DFT results

## Fe₆CoAl in P4/mmm, No. 123
r2SCAN meta-GGA results
magnetic moment: 17.41 μB per formula unit